DFT-r2SCAN predicts that CoRhSn4 in C2/c has a DOS(E_F) (with SOC) of 0.30 per eV per atom. DFT-r2SCAN gives W2RhIr2B5 in Imm2 a DOS(E_F) (with SOC) of 0.30 per eV per atom and a cohesive energy per atom with spin-orbit coupling (SOC) of 6.78 eV/atom. DFT-r2SCAN predicts that tetragonal La4IrAg3 in No. 123 has a DOS(E_F) (with SOC) of 0.84 per eV per atom. r2SCAN+rVV10 predicts that orthorhombic RaAgAmTe3 in No. 63 has a DOS(E_F) (with SOC) of 0.65 per eV per atom. DFT-r2SCAN predicts that orthorhombic ScAgInSn in No. 47 has a DOS(E_F) (with SOC) of 0.32 per eV per atom. DFT-r2SCAN predicts that PaPuV2O8 in P1 has a DOS(E_F) (with SOC) of 0.18 per eV per atom. DFT-r2SCAN gives orthorhombic Ir4Au2B3 in No. 38 a DOS(E_F) (with SOC) of 0.33 per eV per atom. DFT-r2SCAN predicts that orthorhombic ordered Hf1.5Zr0.5Si in No. 42 has a DOS(E_F) (with SOC) of 0.40 per eV per atom and a cohesive energy per atom with spin-orbit coupling (SOC) of 6.29 eV/atom. DFT-r2SCAN predicts that monoclinic Hf2Ni3Al9 in No. 15 has a DOS(E_F) (with SOC) of 0.36 per eV per atom and a cohesive energy per atom with spin-orbit coupling (SOC) of 4.65 eV/atom. DFT-r2SCAN gives tetragonal PuPd6Au in No. 123 a DOS(E_F) (with SOC) of 0.65 per eV per atom. DFT-r2SCAN predicts that orthorhombic Pd3BiAs in No. 71 has a DOS(E_F) (with SOC) of 0.49 per eV per atom. DFT-r2SCAN predicts that tetragonal GdNi2Sn2 in No. 129 has a DOS(E_F) (with SOC) of 0.47 per eV per atom. DFT-r2SCAN gives orthorhombic Y2IrAuGa4 in No. 38 a DOS(E_F) (with SOC) of 0.36 per eV per atom. DFT-r2SCAN gives SrPd4CuSb2 in R-3m a DOS(E_F) (with SOC) of 0.54 per eV per atom. DFT-r2SCAN gives monoclinic Ba6IrIn2 in No. 14 a DOS(E_F) (with SOC) of 0.43 per eV per atom. DFT-r2SCAN predicts that hexagonal Pa3O8 in No. 189 has a DOS(E_F) (with SOC) of 0.36 per eV per atom.